thortveitite-type Sc₂Si₂O₇ by rigid-ion Morse (force field) -> cell volume V (Z = 2) 256.4 Å³, volume per atom 11.66 Å³
GeZn₃O₄ (P3m1) by AM05 -> cell volume V (Z = 1) 102.9 Å³